First-principles data

## BeZnCd2S2Se2 (space group Pm)
WC results
remark: doubtful: it includes the strain energy of another functional's geometry
mixing enthalpy with respect to Pmc21 BeCdSSe and Pmc21 ZnCdSSe: 6.113 meV/atom

## ordered ZnSn0.5Si0.5N2(010) (space group Pmn21), 11.2 Å film
r2SCAN+D3(BJ)-ATM results
surface electron affinity χ: 3.83 eV

## C21H21NO (space group P1)
r2SCAN+rVV10 results
conduction-band effective mass: 6.20 m0

## Ni9Sn (space group Cmmm), double counting: fixed, bands: pbesol, kelvin: 600
PBEsol+DMFT at 600 K with a fixed double counting, paramagnetic results
paramagnetic DMFT band gap: 0.0 eV
m*/m_band (DMFT): 1.90
Sommerfeld coefficient γ per formula unit from DMFT: 112.8 mJ/(mol K²)
largest screened local moment along one axis from paramagnetic DMFT: 0.30 μ_B
largest instantaneous local magnetic moment along one axis from DMFT: 1.04 μ_B

## Hf3ZrO8 (space group P1)
r²SCAN results
switching energy barrier ΔE (upper limit): 60.7 meV/atom
upper bound to the double-well depth of the polar distortion: 26.9 meV/atom
upper limit on the intrinsic ferroelectric switching field Esw: 69.3 MV/cm
excess energy of the non-polar reference phase over the polar crystal: 55.6 meV/atom

## CaAl2Sn2 (space group P-3m1)
r²SCAN results
average Bader volume of Ca: 15.4 Å³
average Bader volume of Al: 13.6 Å³
average Bader volume of Sn: 44.4 Å³

## MnSnGeO5 (space group C2/c)
r2SCAN+U results
effective electron mass at 17° to the a direction: 0.33 m0
electron effective mass perpendicular to that direction: 0.32 m0

## HfZn5 (space group Cmmm)
r²SCAN results
principal component of the electric field gradient at the hafnium site: 3.90 ×10²¹ V/m²
EFG asymmetry parameter η at the Hf site: 0.06
magnitude of CQ(Hf): 317 MHz
highest nuclear quadrupole resonance frequency of hafnium: 68.0 MHz

## Rb2SrP2O7 (space group C2/c), n-type carriers
HSE06+SOC results
thermoelectric power at room temperature and a carrier density of 1e+18 cm⁻³: -398 μV K⁻¹
thermoelectric power at room temperature and a carrier density of 1e+19 cm⁻³: -208 μV K⁻¹
thermoelectric power at room temperature and a carrier density of 1e+20 cm⁻³: -68 μV K⁻¹

## Mo4Cr3WMn4Mg4 (space group P-43m)
TM results
remark: doubtful
magnetic moment per atom: 0.74 μ_B/atom

## Ag2TeSeS2 (space group Cc)
r²SCAN results
bandgap (r2SCAN, SOC not included): 1.27 eV

## MgSn4ZnO6, sheet
PBEsol results
remark: doubtful
ionization potential (IP): 5.07 eV

## Pr3Sn5 (space group Cmcm)
r²SCAN results
interband ε2 at 3 eV: 18
interband ε2 at 5 eV: 8.4

## La3Ir2Si4 (space group C2/m)
r²SCAN results
interband ε2 at 0.5 eV: 43
interband ε2 at 0.75 eV: 31
interband ε2 at 1 eV: 26
interband ε2 at 1.25 eV: 25
interband ε2 at 1.5 eV: 23
interband ε2 at 2 eV: 18

## MnRh2Ge4 (space group P4/mmm)
r²SCAN results
bulk modulus B: 166 GPa

## LiMnI4 (space group P2/m)
r2SCAN+U+rVV10 results
electronic density of states N(EF) with SO coupling: 0.60 per eV per atom